First-principles data

Crystal, Space group, Theory, Remark, Heat of formation [eV atom⁻¹], experiment
Ca4 Sr1 Zn2, P2_1/m, r2SCAN meta-GGA, -, -0.10, -
TiRh2Cu, Pmmn, r2SCAN meta-GGA, -, -0.57, -
C8H9N3O3, P2_1, r2SCAN+rVV10, -, -0.16, -
Ca2 Cu15 Zn2, R-3m, r2SCAN meta-GGA, -, -0.09, -
Nb1 Te4 Ti2, C2/m, RPA@PBEsol, doubtful: it includes the strain energy of another functional's geometry, -0.68, -
caesium hydroxide, Cmc2_1, r2SCAN0, -, -1.40, CsOH (II): formation enthalpy -407 kJ/mol
dicopper antimonide, Fm-3m, DFT (PBEsol), -, 0.17, Cu2Sb (P4/nmm): formation enthalpy -11.7 kJ/mol (298 K)
Ba2 Bi1 O6 V1, Cmc2_1, r2SCAN meta-GGA, -, -2.64, -
Nb1 Pt2 Rh4, P1, r2SCAN meta-GGA, -, -0.33, -
ordered Sn0.8Ge0.2O, P4/n, r2SCAN meta-GGA, -, -1.30, -
Bi2 Po1 Se2, R3m, r2SCAN+rVV10, -, -0.36, -
monostrontium ruthenate, P6_3/mmc, r2SCAN meta-GGA, -, -2.01, -
Ba2 Mo1 Nb1 O6, Pm-3m, r2SCAN meta-GGA, -, -2.91, -
Sc6Co2Ru, Immm, r2SCAN meta-GGA, -, -0.25, -
Fe2 K1 Li1 P2, P4mm, r2SCAN meta-GGA, -, -0.50, -
Ge2 Ir1 Rh1 Zn4, P-6m2, r2SCAN meta-GGA, -, -0.30, -